First-principles data

Sc₄AuCSb (Cmcm); r2SCAN; energy above the convex hull: 35 meV per atom; cohesive energy of the solid: 5.10 eV atom⁻¹; Fermi-level density of states: 0.47 per eV per atom; bare linear specific-heat coefficient γb: 7.77 mJ/(mol K²); density ρ: 6.02 g cm⁻³; ΔHf (incl. SOC): -0.870 eV atom⁻¹
Pt3PdNi4 (P4mm); PBEsol+DMFT; electronic specific-heat coefficient γ: 62.280 mJ/(mol K²)
Li₆BeO₄ (P4₂/nmc); r2SCAN, quasi-harmonic to first order, at constant pressure, with the electrons' part, if any; r2SCAN-calculated heat capacity Cp at 300 K: 187 J/(mol K)
Na₃Sr₂YbBi₃ (Amm2); r2SCAN+rVV10; energy above the convex hull: 17 meV per atom; cohesive energy of the solid: 2.77 eV atom⁻¹; Fermi-level density of states: 0.09 per eV per atom; bare linear specific-heat coefficient γb: 1.89 mJ/(mol K²); density ρ: 6.08 g cm⁻³; ΔHf (incl. SOC): -0.830 eV atom⁻¹